Simulation summary

| Formula | Space group | Case | Method | Poynting-vector walk-off ρ (optimal PM direction, λ = 1064 nm) [°] | Refractive-index anisotropy at 1064 nm | min. phase-matched λ_2ω [nm] |
|---|---|---|---|---|---|---|
| orthorhombic Rb2ZnGeO4 | #36 | wavelength: 1064 | crystal optics for second-harmonic generation (r²SCAN's bands, shifted to HSE06's gap) | 1.5 | 0.044 | 365 |